At the r2SCAN+U level, SrCa7Mn8O21 (P1) shows a total magnetic moment of 30.00 μB/formula unit. At the r²SCAN level, LiAgCuMg4In2AlS10 (P1) shows a total magnetic moment of 0.00 μB/formula unit. According to r²SCAN, Ca3ScGe4 (Pmm2) (remark: the magnetic order is undecided) has a total magnetic moment of 0.00 μB/formula unit. According to r2SCAN+U, LuV2O6 (P-1) has a total magnetic moment of 0.00 μB/formula unit. At the r2SCAN+rVV10 level, double perovskite Ba2CoWO6 (remark: in its own antiferromagnetic order) shows a total magnetic moment of 0.00 μB/formula unit. According to r2SCAN+rVV10, Cs2AgCuO4 (Amm2) has a total magnetic moment of 0.00 μB/formula unit. According to r2SCAN+rVV10, La2FeN3 (Immm) has a total magnetic moment of 0.00 μB/formula unit. At the r²SCAN level, VPd2 (Immm) shows a total magnetic moment of 0.00 μB/formula unit.